Computed values

## Cs2KAu3As2 in R-3m
r2SCAN+rVV10 results
energy above hull: 61 meV/atom
cohesive energy: 3.03 eV/atom
density: 6.88 g/cm³
formation energy with spin-orbit coupling: -0.514 eV/atom

## BiCuRuO5 in C2/c, No. 15
r2SCAN+U results
energy above hull: 123 meV/atom
density: 7.13 g/cm³
formation energy with spin-orbit coupling: -0.996 eV/atom

## RbTlCoBr4 in P2_1/m, No. 11
r2SCAN+U+rVV10 results
energy above hull: 8 meV/atom
density: 4.82 g/cm³
formation energy with spin-orbit coupling: -1.112 eV/atom

## C18H24N2O4Pd in P-1, No. 2
r2SCAN+rVV10 results
energy above hull: 131 meV/atom
cohesive energy: 4.75 eV/atom
density: 1.70 g/cm³

## Pu(HPO3)2 in P-3m1, No. 164
r2SCAN+rVV10 results
energy above hull: 88 meV/atom
cohesive energy: 5.18 eV/atom
density: 4.55 g/cm³
formation energy with spin-orbit coupling: -2.237 eV/atom

## SrYPuO6 in P-31c
r2SCAN+U results
energy above hull: 89 meV/atom
density: 5.93 g/cm³

## CsRbAuP in P2_1/m, No. 11
r2SCAN+rVV10 results
energy above hull: 3 meV/atom
cohesive energy: 2.81 eV/atom
density: 5.78 g/cm³
formation energy with spin-orbit coupling: -0.568 eV/atom

## cubic gadolinium orthoaluminate
r²SCAN results
energy above hull: 70 meV/atom
cohesive energy: 6.74 eV/atom
density: 7.58 g/cm³
expt.: GdAlO3 (perovskite, Pnma): density = 7.44 g/cm³ (from unit-cell volume)

## RbLiHfSe3 in P2_1/m, No. 11
r2SCAN+rVV10 results
energy above hull: 0.0 meV/atom
cohesive energy: 4.43 eV/atom
density: 5.30 g/cm³
formation energy with spin-orbit coupling: -1.553 eV/atom

## EuNi4B in P6/mmm
r²SCAN results
remark: One structure of this formula that might lie lower, EuNi4B (structure by analogy, space group Imma, with 36 atoms in its primitive cell), went uncalculated, so the energy above the hull may be too low
energy above hull: 0.0 meV/atom

## C22H30Cl4N8Pd in P-1
r2SCAN+rVV10 results
energy above hull: 232 meV/atom
cohesive energy: 4.56 eV/atom
density: 1.67 g/cm³

## C8H6N6O5 in P-1, No. 2
r2SCAN+rVV10 results
energy above hull: 567 meV/atom
cohesive energy: 4.78 eV/atom
density: 1.77 g/cm³

## CuGa2O(SeO3)3 in Pmna, No. 53
r²SCAN results
energy above hull: 11 meV/atom
cohesive energy: 4.04 eV/atom
density: 4.71 g/cm³

## Hg2Co3O8 in P-1, No. 2
r2SCAN+U results
energy above hull: 102 meV/atom
density: 8.05 g/cm³
formation energy with spin-orbit coupling: -0.747 eV/atom

## Rb2HgZrCl6 in R-3, No. 148
r2SCAN+rVV10 results
energy above hull: 103 meV/atom
cohesive energy: 3.64 eV/atom
density: 3.51 g/cm³
formation energy with spin-orbit coupling: -2.002 eV/atom

## TlNpVO6 in C2, No. 5
r2SCAN+U results
energy above hull: 20 meV/atom
density: 5.93 g/cm³

## Ba3GeS5 in Pnma, No. 62
r2SCAN+rVV10 results
energy above hull: 0.0 meV/atom
cohesive energy: 4.81 eV/atom
density: 4.34 g/cm³
expt.: density = 4.329 g/cm³ (orthorhombic, single crystal, calculated from lattice parameters, X-ray)

## arsenous iodide in R-3, No. 148
r2SCAN+rVV10 results
energy above hull: 0.0 meV/atom
cohesive energy: 2.05 eV/atom
density: 5.01 g/cm³
formation energy with spin-orbit coupling: -0.191 eV/atom
expt.: cohesive energy = 1.76 eV per atom (heats of formation), density = 4.69 g/cm³ (298 K), formation enthalpy = -58.2 kJ/mol (D0_5, trigonal, 298 K)

## C20H16Br2CuN8O8 in P-1, No. 2
r2SCAN+rVV10 results
energy above hull: 239 meV/atom
cohesive energy: 5.03 eV/atom
density: 2.12 g/cm³

## K2La2SnS6 in C2/m, No. 12
r2SCAN+rVV10 results
energy above hull: 96 meV/atom
cohesive energy: 4.60 eV/atom
density: 3.44 g/cm³
formation energy with spin-orbit coupling: -1.669 eV/atom

## K2MgHf2Se6 in C2/m, No. 12
r2SCAN+rVV10 results
energy above hull: 0.0 meV/atom
cohesive energy: 4.60 eV/atom
density: 5.16 g/cm³
formation energy with spin-orbit coupling: -1.573 eV/atom

## C18H13F3INO2 in P-1
r2SCAN+rVV10 results
energy above hull: 296 meV/atom
cohesive energy: 5.08 eV/atom
density: 1.94 g/cm³
formation energy with spin-orbit coupling: -0.249 eV/atom

## CsBaFe3F12 in C2/c
r2SCAN+U results
energy above hull: 2 meV/atom
density: 4.09 g/cm³

## PtAuF6 in C2/c
r²SCAN results
energy above hull: 75 meV/atom
cohesive energy: 3.04 eV/atom
density: 6.96 g/cm³
formation energy with spin-orbit coupling: -1.259 eV/atom

## CsTmMo2O8 in P-3m1, No. 164
r²SCAN results
remark: 4f levels left out
energy above hull: 14 meV/atom
density: 4.11 g/cm³

## C7H7IO3 in P21/c
r2SCAN+rVV10 results
energy above hull: 254 meV/atom
cohesive energy: 4.77 eV/atom
density: 2.38 g/cm³
formation energy with spin-orbit coupling: -0.309 eV/atom

## Ba2Ru7O18 in P-1, No. 2
r²SCAN results
energy above hull: 0.0 meV/atom
cohesive energy: 5.19 eV/atom
density: 6.46 g/cm³

## La5W2O12 in C2/m
r2SCAN+U results
energy above hull: 29 meV/atom
density: 7.13 g/cm³

## NaTlRaO3 in C2/c
r²SCAN results
energy above hull: 0.0 meV/atom
cohesive energy: 3.87 eV/atom
density: 8.18 g/cm³
formation energy with spin-orbit coupling: -1.668 eV/atom

## AcMoO3 in Imma
r2SCAN+U results
energy above hull: 9 meV/atom
density: 8.79 g/cm³
formation energy with spin-orbit coupling: -2.930 eV/atom

## Na2ScSbSe4 in P2/m, No. 10
r2SCAN+rVV10 results
energy above hull: 16 meV/atom
cohesive energy: 3.79 eV/atom
density: 4.56 g/cm³
formation energy with spin-orbit coupling: -1.279 eV/atom

## ferric iodate in P6_3, No. 173
r²SCAN results
energy above hull: 0.0 meV/atom
cohesive energy: 3.16 eV/atom
density: 4.93 g/cm³
formation energy with spin-orbit coupling: -0.528 eV/atom
expt.: Fe(IO3)3 (phase not stated): density = 4.8 g/cm³ (293 K)